Formula, Symmetry, Functional, Result
Au3Ba6Sb, Amm2, DFT-r2SCAN, ρ 6.60 g/cc; energy above the convex hull of competing phases 63 meV/atom; E_coh per atom 3.27 eV atom⁻¹; Fermi-level density of states 0.82 per eV per atom
Al4Fe2Mn, R-3m, DFT-PBEsol, ρ 4.944 g/cc; nearest-neighbor distance averaged over all atoms 2.433 Å; lattice parameter a 4.131 Å; lattice constant c 18.72 Å; average distance from the Fe site to its 11 nearest neighbors 2.569 Å
Ir3CoCa2, R-3m, DFT-r2SCAN, ρ 11.5 g/cc
Co7Sm5BH9, P4/nmm, DFT-r2SCAN, ρ 7.23 g/cc; energy above the convex hull of competing phases 36 meV/atom; Fermi-level density of states 0.49 per eV per atom
V6O5F19, P1, r2SCAN+U+rVV10, ρ 3.36 g/cc
AgCaSrF5, P2_1/c, DFT-r2SCAN, ρ 4.73 g/cc; energy above the convex hull of competing phases 59 meV/atom; E_coh per atom 4.81 eV atom⁻¹
MoV5, C2/m, DFT-r2SCAN, ρ 7.04 g/cc
MnFeO3H, Pnnm, r2SCAN+U+rVV10, ρ 4.61 g/cc; energy above the convex hull of competing phases 51 meV/atom